Simulation summary

Zr6GaSb2 (P-62m, hexagonal), Mössbauer hyperfine parameters of 121Sb
functional: DFT (r2SCAN)
isomer shift against InSb (Sb): 2.24 mm/s
quadrupole coupling (Sb): -1.45 mm/s
field gradient Vzz (Sb): 3.32 ×10²¹ V/m²
field gradient's asymmetry (Sb): 0.00

Cs3PmSb2O6 (P-3m1, trigonal), Mössbauer hyperfine parameters of 121Sb
functional: DFT (r2SCAN)
isomer shift against InSb (Sb): 0.54 mm/s
quadrupole coupling (Sb): 12.78 mm/s
field gradient Vzz (Sb): -29.1 ×10²¹ V/m²
field gradient's asymmetry (Sb): 0.00